Calculated properties

* N6Nb3Ti2V (P3m1, trigonal): SevenNet-l3i5 (machine-learned potential) unit cell volume 122.2 Å³, number of formula units Z 1
* CN3Zr4 (P-3m1, trigonal): r²SCAN unit cell volume (8 atoms) 100.5 Å³
* rock-salt ZnS (Fm-3m): GGA-PBEsol conventional cell volume 129.2 Å³, number of atoms in the cell 8
* Al2Si2Tb (P-3m1, trigonal): SevenNet-l3i5 (machine-learned potential) unit cell volume (5 atoms) 101.3 Å³, volume per atom 20.26 Å³
* B2FeNi (P21/c, monoclinic): MACE-MPA-0 (machine-learned potential) volume of the conventional unit cell (Z = 4) 127.1 Å³
* ClH3LiN (P21, monoclinic): MACE-MPA-0+D3(BJ) (machine-learned potential) unit cell volume (12 atoms) 141.4 Å³
* CaMnGe (P-62m): r²SCAN conventional cell volume 188.8 Å³, number of atoms in the cell 9
* Ba3CdGa (Cmcm, orthorhombic): r2SCAN+rVV10 unit cell volume (Z = 4) 807.4 Å³, volume per atom 40.37 Å³